{"compound": "NiFeO5As", "space_group": "P4_122, No. 91", "method": "r2SCAN+U", "energy of the lowest non-ferromagnetic order relative to the ferromagnetic state [meV per magnetic atom]": -50}
{"compound": "Fe3Li5O8", "space_group": "F222, No. 22", "method": "r2SCAN+U", "energy of the lowest non-ferromagnetic order relative to the ferromagnetic state [meV per magnetic atom]": -14}
{"compound": "PdNa6I8", "space_group": "Fm-3m, No. 225", "method": "r²SCAN", "energy of the lowest non-ferromagnetic order relative to the ferromagnetic state [meV per magnetic atom]": -15}
{"compound": "ReRuCl6", "space_group": "P-31m, No. 162", "method": "r2SCAN+rVV10", "energy of the lowest non-ferromagnetic order relative to the ferromagnetic state [meV per magnetic atom]": -112.7}